| Crystal | Symmetry | System | Theory | Remark | Result |
|---|---|---|---|---|---|
| tungsten zinc selenide (W$_{2}$ZnSe$_{4}$) | Fd-3m | - | PET-MAD-S 1.6 (machine-learned potential) | - | lowest optical phonon at the zone centre (negative if imaginary) -252.7 cm⁻¹ |
| Ba$_{2}$CmF$_{8}$ | C2/m | - | r2SCAN | - | distance to the next valence band of its spin 0.18 eV; distance to the valence top of the other spin 0.44 eV |
| calcium cerium oxide (Ca$_{2}$CeO$_{4}$) | Pbam | - | HSE06 | - | theoretical least direct gap 4.17 eV; theoretical band gap with spin-orbit coupling 4.05 eV |
| Cs$_{4}$Re$_{6}$(CN)$_{4}$S$_{9}$ | P-1 | (100) surface, top layer 2 N, then 2 Cs, from the bulk band edges | HSE06 | - | surface electron affinity 2.59 eV |
| Sr3CeNp2N6 | C2/m | - | r2SCAN shifted to the HSE06 gap | - | theoretical onset above band gap 0.02 eV; onset of direct absorption at 10 per μm 1.45 eV; direct absorption at 589 nm 17 per μm; efficiency of an ideal solar cell 0.5 μm thick by direct absorption 32.6 % |
| Im-3m Mo(110) on Fm-3m Co2MnSi(110) | - | - | r2SCAN+rVV10 | - | work of separation 5.00 J/m²; shortest distance across 2.50 Å; contact potential -0.21 eV |
| magnesium cadmium sulfide (MgCdS$_{2}$) | P-4m2 | - | PBEsol | - | hole mass (harmonic mean over directions) 0.522 m_e; shear modulus (Hill average) 17.64 GPa; Young's modulus (Hill average) 48.19 GPa; elastic constant C11 90.07 GPa; elastic constant C12 37.62 GPa |
| FrKBrCl | P2/m | - | r2SCAN | - | density 3.839 g/cm³; mean distance to the nearest neighbour 3.363 Å; lattice constant a 8.357 Å; lattice constant b 4.820 Å; lattice constant c 8.571 Å; β of the conventional cell 108.9 ° |
| Mg$_{5}$Zn$_{2}$Se$_{3}$Te$_{4}$ | R3m | - | r2SCAN | - | hole mass (harmonic mean over directions) 0.430 m_e |
| La3Si3Cl2 | C2/m | electrons | r2SCAN+SOC | The undoped crystal's own electrons and holes change the coefficient by 10 μV/K or more up to 10²¹ per cm³ at 300 K, up to 10²¹ at 600 K and up to 10²¹ at 900 K, and the second set's often at heavier doping and lower temperature too. Those values hang on the overlap, and on giving electrons and holes the same relaxation time. r2SCAN can close a real gap. HSE06 gives these bands no gap | highest power factor over relaxation time (300 K) 0.25 ×10¹⁰ W/(m K² s); highest power factor over relaxation time (600 K) 2.0 ×10¹⁰ W/(m K² s); highest power factor over relaxation time (900 K) 5.7 ×10¹⁰ W/(m K² s) |
| PtGa$_{2}$/4H-SiC (000-1) Schottky contact | - | - | r2SCAN | - | interface energy 1.63 J/m² |
| C24H18Cl4N2O8 | P-1 | - | r2SCAN+rVV10 | - | elastic constant (C24) -7.4 GPa; elastic constant (C25) 0.2 GPa; elastic constant (C26) -9.1 GPa; elastic constant (C34) -3.4 GPa; elastic constant (C35) -10.6 GPa; elastic constant (C36) 2.9 GPa |
| ReSTe | P6$_{3}$mc | - | rev-vdW-DF2 | - | formation energy -0.08 eV/atom |
| C6H5NO4S | P21/c | - | r2SCAN+rVV10 | - | electron effective mass 6.40 m_e |
| intermetallic HfTiPd | I4mm | - | r2SCAN | - | formation energy -0.47 eV/atom |
| intermetallic Y$_{2}$Cu$_{3}$Ga$_{4}$Al | P-4m2 | (112) surface, top layer CuGa, then Y$_{2}$CuGa$_{2}$Al | r2SCAN | - | work function 4.06 eV |
| C$_{6}$H$_{10}$N$_{18}$O$_{4}$ | P2$_{1}$/c | - | HSE06 | - | theoretical band gap 3.13 eV |
| Fd-3m HfW$_{2}$ (110)/Fm-3m Cs$_{2}$PbCl$_{6}$ (110) | - | - | r2SCAN+rVV10 | this method failed a lab check: work of separation | work of separation 1.99 J/m² |
| UCoP2 | P4/nmm | +3% uniaxial strain along [001], other dimensions held | r2SCAN | doubtful | energy relative to the unstrained cell 9.287 meV/atom; uniaxial stress, positive in tension 5.980 GPa |
| LaYCo | P21/m | - | r2SCAN | - | reflectance (450 nm) 52 %; reflectance (550 nm) 52 %; reflectance (633 nm) 53 %; reflectance (650 nm) 54 % |
| CsWBr$_{6}$ (cesium hexabromotungstate(V)) | R-3m | +4.5% biaxial strain in (0001), no Poisson relaxation | LDA | without LO-TO splitting | highest zone-center phonon 235 cm-1 |
| intermetallic HfCrAl | Amm2 | - | r2SCAN | - | plasma frequency 2.05 eV; rms Fermi velocity 2.01 ×10⁵ m/s; resistivity times mean free path 25.3 ×10⁻¹⁶ Ω m²; lowest plasma frequency 2.02 eV; highest plasma frequency 2.08 eV; resistivity times mean free path along best axis 23.9 ×10⁻¹⁶ Ω m² |
| Ta$_{2}$NiSe$_{5}$ (TNSe) | Cmcm | (021) surface, top layer Se, then Se, Ta, Ni and Se | r2SCAN+rVV10 | - | outer atoms move out from slab middle (Se) -0.20 Å |
| C$_{12}$H$_{14}$N$_{2}$OS | P-1 | - | r2SCAN+SOC | - | r2SCAN gap with the coupling 3.32 eV |